DFT results

lead monoxide [P6_3/mmc], fixed BaO cell / LDA (remark: without LO-TO splitting) / highest zone-center phonon 303 cm⁻¹